Computed values

TiNbCSn in P-3m1, neutral C vacancy (next to 6 Nb), 32-atom cell by GAM → density of states within about 0.4 eV of the Fermi level 0.505 states/eV per atom
Pt2Pd9Cu in P4/mmm, point defect N_i⁰, 48-atom cell by r²SCAN+SOC → density of states within about 0.4 eV of the Fermi level 1.286 states/eV per atom
HfZr2Cu in P4/mmm, vanadium atom occupying a Hf lattice site, 1 in 8 by r²SCAN+D3(BJ)-ATM → density of states within about 0.4 eV of the Fermi level 0.866 states/eV per atom
SrAg6Zn6 in C2/m by HSE06 → density of states within about 0.4 eV of the Fermi level 0.278 states/eV per atom
WMoRu2 in P4/mmm by TM → density of states within about 0.4 eV of the Fermi level 0.981 states/eV per atom
ZrPt2Si2 in P4/nmm, neutral Si interstitial, 40-atom cell by HSE06 → density of states within about 0.4 eV of the Fermi level 0.317 states/eV per atom
CaHfZrIr2 in I-4m2 by MS1 → density of states within about 0.4 eV of the Fermi level 0.606 states/eV per atom, energy of mixing from CaHf2Ir2 and CaZr2Ir2 in the I4/mmm structure 2.118 meV/atom
L10 AuCu, point defect Si_Au, 1 in 16 by HSE12 (remark: doubtful: it relaxed to a cell whose proportions differ from the given one's by over 8%) → density of states within about 0.4 eV of the Fermi level 0.216 states/eV per atom
WMo2O8 in P-3m1, +3% biaxial strain in the (0001) plane by BEEF-vdW → density of states within about 0.4 eV of the Fermi level 0.323 states/eV per atom
MgPt2Zn2Ga2 in R-3m by r²SCAN-L → density of states within about 0.4 eV of the Fermi level 0.267 states/eV per atom
manganese ditelluride (MnTe2) in Cmcm, point defect C_i⁰, 24-atom cell by r²SCAN+rVV10 → density of states within about 0.4 eV of the Fermi level 0.303 states/eV per atom, spin polarisation near the Fermi level -3.33 %, net spin moment of the cell 0.162 μB, largest spin moment on one atom 3.765 μB
Pd2AgSn in P4/mmm, Zn substituting for Pd, 1 in 16 by r2SCAN → density of states within about 0.4 eV of the Fermi level 0.429 states/eV per atom